DFT results

* Tm-Zr compound TmZr5 (space group P-62m): r2SCAN meta-GGA unit cell volume (6 atoms) 145.9 Å³